Calculated properties

DFT (r2SCAN) predicts that Mg<sub>3</sub>Zr<sub>12</sub>N<sub>16</sub> (No. 166) has a volume of the conventional unit cell (hexagonal axes, Z = 3) of 1114 Å³ and a volume per atom of 11.98 Å³.
DFT (r2SCAN) predicts that Ni<sub>3</sub>CdAl<sub>2</sub> (No. 123) has a conventional cell volume of 76.43 Å³ and a number of formula units Z of 1.